DFT results

Compound, Space group, System, Theory, Remark, Result, lab value
Sr2MnMoO6, I4/m, -, r2SCAN+U, -, K/G 2.22; longitudinal sound velocity v_L 6.62 km/s; v_t 3.51 km/s; average elastic wave velocity v_m 3.92 km/s; T_Debye 505 K; minimum lattice thermal conductivity 1.4 W/m·K, -
CuAuSn, I4/mmm, -, PBEsol, -, crystal density 11.85 g cm⁻³; decomposition energy ΔE_d (compound minus competing phases) 16 meV/atom; total density of states (TDOS) at E_F 0.31 per eV per atom, -
BaMg2In2, I4/mmm, -, r2SCAN, -, modulus of rigidity 24.7 GPa; Young's modulus 60.5 GPa; Poisson's ratio 0.23; crystal density 4.62 g cm⁻³; bulk modulus B 36.7 GPa; universal anisotropy index (5G_V/G_R + K_V/K_R − 6) 0.22, -
BaCaTe2, Pmmn, -, r2SCAN+rVV10, -, stiffness coefficient c44 14.1 GPa; stiffness coefficient c55 36.7 GPa; stiffness coefficient c66 14.0 GPa, -
orthorhombic V₂SiO₅, Fddd, -, r2SCAN+U, -, stiffness coefficient c11 370 GPa; stiffness coefficient c12 175 GPa; stiffness coefficient c13 137 GPa; stiffness coefficient c22 326 GPa; stiffness coefficient c23 134 GPa; stiffness coefficient c33 250 GPa, -
monoclinic iron molybdenum oxide FeMoO₃, C2/m, -, r2SCAN+U, -, crystal density 5.43 g cm⁻³, -
monoclinic niobium(IV) chloride, C2/m, hole transport, HSE06 + spin-orbit coupling, "The holes are so heavy that they may hop rather than move in bands, which the calculation assumes", "S (300 K, doping 1e+18 cm⁻³) 785 μV K⁻¹; S (300 K, doping 1e+19 cm⁻³) 587 μV K⁻¹; S (300 K, doping 1e+20 cm⁻³) 388 μV K⁻¹; S (300 K, doping 1e+21 cm⁻³) 180 μV K⁻¹", -
orthorhombic zirconium tungsten germanide Zr₂WGe₆, C222, -, r2SCAN, -, crystal density 8.736 g cm⁻³; mean nearest-neighbour distance 2.673 Å; length of lattice vector a 5.037 Å; lattice parameter b 8.789 Å; lattice constant c 6.887 Å; average of the 10 shortest interatomic distances from the W site 2.821 Å, -
tetragonal barium copper zinc oxide Ba₂CuZnO₄, P4/mmm, -, r2SCAN and HSE06, -, maximum polar LO phonon wavenumber 814 1/cm, -
cubic calcium copper magnesium oxide Ca₃Cu₁₂MgO₁₆, Fm-3, -, HSE06, -, atomic volume 10.6 Å³/atom, -
La3Mg2Ga, P-3m1, on the lattice of La3In2Ga, LDA, -, density of states within about 0.2 eV of the Fermi energy 0.925 states/eV per atom, -
trigonal C₆H₆Br₂, P3₂21, -, r2SCAN+rVV10 shifted to the HSE06 gap, -, ordinary-ray index of refraction at a wavelength of 589 nm 1.84; c-axis refractive index at 589 nm 2.65, -
Ag2Sc2HfS6, P-31m, electrons, HSE06 + spin-orbit coupling, -, "S (600 K, doping 1e+18 cm⁻³) -656 μV K⁻¹; S (600 K, doping 1e+19 cm⁻³) -458 μV K⁻¹; S (600 K, doping 1e+20 cm⁻³) -264 μV K⁻¹; S (600 K, doping 1e+21 cm⁻³) -97 μV K⁻¹", -
η2-AlCu, -, "(001) biaxial strain, ε_∥ = +2.25%, ε_⊥ = 0", r2SCAN, -, calculated VBM–CBM gap 0.00 eV, "unstrained AlCu (C2/m): band gap = 0 eV (metallic, no gap)"
KMgF₃(100) grown on hexagonal ZnS(10-10) [4H polytype], -, -, r2SCAN+rVV10, -, W_sep 0.525 J m-2; minimum interfacial distance 2.00 Å; interface dipole -0.941 eV, -
tetragonal niobium cobalt boride Nb₂CoB₂, P4/mbm, -, r2SCAN, -, maximum atomic magnetic moment μ_max 1.70 Bohr magnetons; magnetisation μ_0M 0.42 T; abs((N_↑ − N_↓)/(N_↑ + N_↓)) at E_F 6 %; energetic preference for ferromagnetism over the lowest-lying alternative ordering 18 meV per magnetic atom, -
Fe2Ir, C2/m, -, r2SCAN, -, Ir magnetic moment 0.65 Bohr magnetons, -
InAlSnF6, Cm, -, HSE06, -, calculated lowest direct bandgap 4.41 eV; calculated band gap in the presence of spin-orbit coupling 4.38 eV; calculated min. direct gap (incl. SOC) 4.38 eV, -
Sc6Te2S, C2/m, -, r2SCAN, -, resistivity–mean free path product along the worst axis 60.5 ×10⁻¹⁶ Ω m², -
TaSi2 on InGaAs2(001), -, -, r2SCAN, -, interfacial energy σ 1.44 J m-2, -
tetragonal Ba₂ScO₃Cl, P4/nmm, -, r2SCAN+D3(BJ), -, frequency of the lowest Γ-point optical mode (negative values denote imaginary frequencies) 43.39 1/cm; average ε_∞ 3.792; long-wavelength index of refraction (isotropic average) 1.947; Δn (n_e − n_o) -0.006, -
orthorhombic C₂H₆Se₂, Fdd2, -, HSE06, -, calculated lowest direct bandgap 3.06 eV; calculated band gap in the presence of spin-orbit coupling 3.06 eV, -
Ca2Rh4SnGe3, P-4m2, -, r2SCAN, -, resistivity–mean free path product along the worst axis 48.8 ×10⁻¹⁶ Ω m², -
cubic intermetallic Ba₃Pd₄Au₄, I-43m, -, r2SCAN, -, real part of the dielectric function at 633 nm -3.0; imaginary part of the dielectric function at 633 nm 18, -